First-principles data

Within HSE06 with spin-orbit coupling, BaHAt (P-6m2) is found to have a HSE06 VBM valley splitting of 0.000 meV.

Within DFT-PBEsol, Pb2CdS3 (P-3m1) is found to have a Debye temperature from elastic constants of 221.6 K.

Within DFT-PBE, SrIF (P4/nmm) is found to have an enthalpy of formation of -2.85 eV/atom.

Re2C (P63/mmc) was studied in r2SCAN+rVV10, where its net spin moment equals 0.00 μB/atom.

Within DFT-PBE, SnPbSi2Ge4 (I-4) (remark: doubtful: it includes the strain energy of another functional's geometry) is found to have an enthalpy of formation of 0.11 eV/atom.

Within HSEsol, MgZn2P2 (F-43m) is found to have a mean atomic volume of 19.1 Å3/atom.

Within isotropic Eliashberg theory in PBEsol, Li2Al (Cmcm) is found to have an isotropic Migdal–Eliashberg critical temperature of 0.0 K.

rocksalt TiC (at 9 GPa) was studied in DFT-r2SCAN, where its bulk resistivity at room temperature equals 10.1 μΩ-cm. Experimentally, TiC (Fm-3m) at ambient pressure has a resistivity of 61 μΩ cm.

α-FeF3 was studied in DFT (HSE06), where its bandgap of the HSE06 calculation used as input to G0W0 equals 5.44 eV.

Within PET-OMat-S (machine-learned potential), ordered Ge0.5Sn1.5SiN4 (Pm) is found to have a longitudinal sound speed in the polycrystalline material of 6.549 km/s, an aggregate shear-wave velocity V_S of 3.229 km/s and a Debye temperature from elastic constants of 447.2 K.

Within DFT-PBE, zinc-blende GaP (F-43m) (+1% biaxial strain in the (001) plane, other dimensions held) is found to have a calculated E_g of 1.53 eV. In the lab, GaP (F-43m) shows a band gap of 2.3 eV (p-type).

Within DFT-PBEsol, Sc2OsAg2 (I4/mmm) is found to have a calculated E_g of 0.00 eV.

Within DFT-r2SCAN, Rb2Sr(TeO3)2 (P-3) is found to have an enthalpy of formation of -1.79 eV/atom.

BaZn13 (Fm-3c) was studied in r2SCAN, for the best-conducting or the mean polarisation (remark: above a zero of ε1 at 0.47 eV that is too damped to count), where its lowest plasmon resonance energy (max-conductivity or avg. polarization) equals 11.14 eV.

Within DFT-r2SCAN, interstitial O in beta-VO(PO4) (Pnma) is found to have a binding energy of a single interstitial O atom of -1.90 eV, a relaxation volume Ω_rel of an interstitial oxygen atom of 12.6 Å3 and a change in total magnetic moment of the cell on adding one O atom of 2 μ_B.

Within DFT-HSE06, K3P7S19 (P21) is found to have a calculated direct gap E_g^dir of 3.05 eV.